{"compound": "PtCrTaO₆", "space_group": "P4₂nm, #102", "method": "r2SCAN+U", "absolute value of the spin moment μ_S at the Cr site (SOC included) [μB]": 2.40}
{"compound": "indium zinc oxide glass (Zn/(In+Zn) = 0.46)", "method": "r2SCAN+rVV10", "remark": "a learned potential made the glass", "c_v (harmonic, 500 K) [J/g·K]": 0.462, "c_v (harmonic, 600 K) [J/g·K]": 0.474}
{"compound": "K6Na2MnW6O24·12H2O", "space_group": "R-3m", "method": "r2SCAN+SOC", "Mn orbital moment for magnetization along the c axis [μB]": -0.025, "orbital magnetic moment of manganese with spins along the a axis [μB]": -0.022}
{"compound": "LuTiSn", "space_group": "P4/nmm", "method": "r2SCAN+SOC", "average volume per atom [Å3/atom]": 22.9}
{"compound": "MgIn₂VO₆", "space_group": "P1, #1", "system": "calculated at 600 K", "method": "r2SCAN+U", "median free path of the heat carriers [nm]": 29, "median group velocity v_g of the heat carriers [km/s]": 3.4, "τ_median of heat-conducting phonons [ps]": 7.7}
{"compound": "Cu₅AgAl₆", "space_group": "P2/m, #10", "method": "r²SCAN", "volume-normalised absorption cross-section of a small spherical particle in water over 400–700 nm [μm²/μm³]": 7.7, "volume-normalised absorption cross-section of a small spherical particle in water over 700–1350 nm [μm²/μm³]": 3.0}
{"compound": "Ba4Pt", "space_group": "Pm-3m", "method": "r²SCAN", "ΔE_f [eV per atom]": -0.42}
{"compound": "K₄U₃PuO₁₂", "space_group": "C2/m, #12", "method": "r2SCAN+U", "magnetization M [μB per atom]": 0.00}
{"compound": "CsAcMo₂O₈", "space_group": "P3̄m1, #164", "method": "r²SCAN", "electron density-of-states effective mass [m_e]": 3.3, "conduction band effective density of states N_c at 300 K [cm^-3]": 1.5e+20, "energy separation between the two lowest conduction bands [eV]": 0.00, "hole effective mass m_p* [m_e]": 8.0, "valence-band density-of-states effective mass [m_e]": 16, "effective density of states in the valence band at 300 K [cm^-3]": 1.6e+21}
{"compound": "ZrTiPd", "space_group": "Amm2, #38", "method": "r²SCAN", "average Bader charge of Zr [e]": 1.10, "average Bader charge of Ti [e]": 0.43, "average Bader charge of Pd [e]": -1.53}
{"compound": "W2MnPtNi2", "space_group": "P4mm", "system": "+1.6% biaxial strain in the (100) plane, other dimensions held", "method": "GGA-PBEsol", "magnetization M [μB per atom]": 0.00}
{"compound": "Ni5Al2Si", "space_group": "Pbam", "method": "r²SCAN", "average atomic basin volume of nickel from Bader analysis [Å^3]": 13.5, "average atomic basin volume of aluminum from Bader analysis [Å^3]": 5.1, "average atomic basin volume of silicon from Bader analysis [Å^3]": 11.2}